Formula  Symmetry  Method  Volume of the conventional unit cell (Z = 8) [Å³]  Volume per atom [Å³]
disodium ditungstate  Cmce, no. 64  BLYP  1368  15.54